compound & symmetry & system & method & remark & result \\
\hline
hexagonal La2O3 & P-3m1 & N_O–Si_La & HSE & - & metastable charge-state transition level (0/-) referenced to the VBM 4.78 eV; metastable charge-state transition level (0/-) under the CBM 0.53 eV; metastable charge-state transition level (-/2-) referenced to the VBM 4.70 eV; metastable charge-state transition level (-/2-) under the CBM 0.60 eV \\
HfZrO4 & Pc & Al_Hf–La_Zr, compositionally ordered alloy & HSE & Al_Hf–La_Zr(0) can rearrange into a lower defect; the host may rearrange around Al_Hf–La_Zr(0); Al_Hf–La_Zr can rearrange into a lower defect & metastable charge-state transition level (0/-) referenced to the VBM 1.80 eV; metastable charge-state transition level (0/-) under the CBM 3.78 eV \\
bixbyite In2O3 & Ia-3 & Mg_In–Zn_In & HSE & - & metastable charge-state transition level (0/-) referenced to the VBM 2.02 eV; metastable charge-state transition level (0/-) under the CBM 0.58 eV; metastable charge-state transition level (-/2-) referenced to the VBM 1.43 eV; metastable charge-state transition level (-/2-) under the CBM 1.17 eV \\
ZnTe & F-43m & vacancy of Zn next to a vacancy of Zn & HSE & v_Zn–v_Zn can rearrange into a lower defect & metastable charge-state transition level (-/2-) referenced to the VBM 0.47 eV; metastable charge-state transition level (-/2-) under the CBM 1.77 eV \\